DFT results

According to HSE06+SOC, Ge3As2Te6 (R3m) has an undoped Seebeck coefficient α at 600 K (scattering rate ∝ DOS) of 34 uV/K and an undoped Seebeck coefficient α at 900 K (scattering rate ∝ DOS) of 32 uV/K.

According to r2SCAN+SOC, Ag2MgSnS4 (I-4) (remark: The undoped crystal's own electrons and holes change the coefficient by 10 μV/K or more up to 10¹⁸ per cm³ at 900 K, and the second set's often at heavier doping and lower temperature too. Those values hang on the gap, and on giving electrons and holes the same relaxation time. r2SCAN usually makes a gap too narrow. HSE06 gives these bands a gap of 1.94 eV) has an undoped Seebeck coefficient α at 900 K (scattering rate ∝ DOS) of -682 uV/K.

At the HSE06+SOC level, rhombohedral bismuth indium telluride (BiInTe<sub>2</sub>) (R3m) shows an undoped Seebeck coefficient α at 300 K (scattering rate ∝ DOS) of 35 uV/K, an undoped Seebeck coefficient α at 600 K (scattering rate ∝ DOS) of 28 uV/K and an undoped Seebeck coefficient α at 900 K (scattering rate ∝ DOS) of 23 uV/K.

According to r2SCAN+SOC, tetragonal hafnium zirconium palladium antimonide (Hf<sub>2</sub>ZrPd<sub>4</sub>Sb<sub>4</sub>) (I-42m) (remark: The undoped crystal's own electrons and holes change the coefficient by 10 μV/K or more up to 10¹⁹ per cm³ at 900 K, and the second set's often at heavier doping and lower temperature too. Those values hang on the gap, and on giving electrons and holes the same relaxation time. HSE06 gives these bands a gap of 0.93 eV) has an undoped Seebeck coefficient α at 600 K (scattering rate ∝ DOS) of 2 uV/K and an undoped Seebeck coefficient α at 900 K (scattering rate ∝ DOS) of -15 uV/K.